Computed values

According to PBEsol, LiAgCuPS4 (Aem2) has an alloy formation enthalpy from the Aem2 parent compounds Ag2CuPS4 and Li2CuPS4 of -2.185 meV per atom.